* Zn<sub>2</sub>PdZr<sub>3</sub> (No. 123): MACE-MPA-0 (machine-learned potential) minimum optical phonon frequency ω<sub>min</sub> at the Γ point (imaginary modes negative) 76.03 cm^-1
* Fe<sub>17</sub>O<sub>24</sub> (No. 6): r2SCAN+U ρ<sub>calc</sub> 4.94 g cm⁻³, E<sub>compound</sub> − E<sub>competing</sub> phases 44 meV/atom, density of states at the Fermi level 0.08 per eV per atom
* CrCmOTe<sub>2</sub> (No. 12): DFT (r2SCAN) net magnetic moment 0.00 μB per formula unit
* IrLa<sub>6</sub>Se<sub>3</sub>S<sub>2</sub> (No. 12): r2SCAN+rVV10 average Bader charge of La 1.57 e, average Bader charge of Ir -2.02 e, average Bader charge of Se -1.43 e, average Bader charge of S -1.55 e
* VCu<sub>2</sub>Rb<sub>3</sub>Cl<sub>9</sub> (No. 164): r2SCAN+U+rVV10 average Bader charge of Rb 0.87 e, average Bader charge of Cu 0.90 e, average Bader charge of V 1.76 e, average Bader charge of Cl -0.69 e
* niobium pentabromide (No. 2), after r2SCAN+rVV10 structural relaxation: an optimally tuned hybrid with spin-orbit coupling theoretical E<sub>gap</sub> 3.01 eV; vs lab value: NbBr5 (phase not stated): band gap 2.0 eV
* Zn<sub>5</sub>CuTi<sub>6</sub> (No. 65): DFT (r2SCAN) (remark: metallic, and in good metals electrons carry most of the heat) bulk-to-shear modulus ratio 2.20, v<sub>l</sub> 5.59 km s⁻¹, shear wave velocity 2.98 km s⁻¹, average speed of sound 3.32 km s⁻¹, Debye temperature 399 K, glass limit of κ<sub>lat</sub> 1.0 W/(m K)
* Co<sub>4</sub>La<sub>3</sub>Si<sub>4</sub> (No. 217): DFT (r2SCAN) average Bader volume of La 21.1 Å³, average Bader volume of Co 14.1 Å³, average Bader volume of Si 18.9 Å³
* BiIn2Te4 (P4/nnc): r2SCAN + spin-orbit coupling (remark: The undoped crystal's own electrons and holes change the coefficient by 10 μV/K or more up to 10¹⁸ per cm³ at 900 K, and the second set's often at heavier doping and lower temperature too. Those values hang on the gap, and on giving electrons and holes the same relaxation time. r2SCAN usually makes a gap too narrow. HSE06 gives these bands a gap of 1.17 eV) σ/τ (undoped, 600 K) 0.0012 ×10¹⁸ per Ω m s, σ/τ (undoped, 900 K) 0.033 ×10¹⁸ per Ω m s
* IrCoV<sub>2</sub>Ge<sub>2</sub> (No. 6): DFT (r2SCAN) cell volume per atom 15.0 Å3/atom
* aluminum sulfide (No. 148): DFT-PBEsol minimum optical phonon frequency ω<sub>min</sub> at the Γ point (imaginary modes negative) 161.9 cm^-1, lattice thermal conductivity at 300 K, averaged over x, y and z 7.247 W/(m K), lattice contribution to the thermal conductivity normal to the c axis at 300 K 7.978 W/(m K), κ<sub>ph</sub> ∥ c at 300 K 5.784 W/(m K), mean κ<sub>lat</sub> of the monoisotopic crystal at T = 300 K 7.267 W/(m K)
* Li<sub>2</sub>RbKS<sub>2</sub> (No. 99): DFT-PBEsol minimum optical phonon frequency ω<sub>min</sub> at the Γ point (imaginary modes negative) 90.38 cm^-1, lattice thermal conductivity at 300 K, averaged over x, y and z 2.050 W/(m K), lattice contribution to the thermal conductivity normal to the c axis at 300 K 2.482 W/(m K), κ<sub>ph</sub> ∥ c at 300 K 1.185 W/(m K), mean κ<sub>lat</sub> of the monoisotopic crystal at T = 300 K 2.072 W/(m K)